Calculated properties

- tetragonal Au1 Cu1 In2 Te4 (I-4), at 300 K: r2SCAN+rVV10 frequency below which heat is carried in 100 nm grains (50%) 39 cm-1, frequency below which heat is carried in 100 nm grains (90%) 71 cm-1
- ullmannite-type BiIrSe, at 300 K: DFT (r2SCAN) frequency below which heat is carried in 100 nm grains (50%) 59 cm-1, frequency below which heat is carried in 100 nm grains (90%) 97 cm-1
- tetragonal Ba6 S14 Zn6 Zr1 (I4/mcm), at 300 K: r2SCAN+rVV10 frequency below which heat is carried in 100 nm grains (50%) 42 cm-1, frequency below which heat is carried in 100 nm grains (90%) 250 cm-1
- Ba3SrSn2 (Ibam), at 300 K: DFT (r2SCAN) frequency below which heat is carried in 100 nm grains (50%) 39 cm-1, frequency below which heat is carried in 100 nm grains (90%) 110 cm-1
- orthorhombic Cu1 O4 Pt1 Zn1 (Imma), at 300 K: DFT (r2SCAN) frequency below which heat is carried in 100 nm grains (50%) 88 cm-1, frequency below which heat is carried in 100 nm grains (90%) 231 cm-1
- orthorhombic Ca4 Mg1 N6 Si2 (Fddd), at 300 K: DFT (r2SCAN) frequency below which heat is carried in 100 nm grains (50%) 171 cm-1, frequency below which heat is carried in 100 nm grains (90%) 403 cm-1
- tetragonal Al1 Cr1 O6 Sb1 (P42nm), at 300 K: r2SCAN+U frequency below which heat is carried in 100 nm grains (50%) 130 cm-1, frequency below which heat is carried in 100 nm grains (90%) 340 cm-1
- trigonal Al1 C1 N1 Si1 (P3m1), at 300 K: DFT (r2SCAN) frequency below which heat is carried in 100 nm grains (50%) 281 cm-1, frequency below which heat is carried in 100 nm grains (90%) 451 cm-1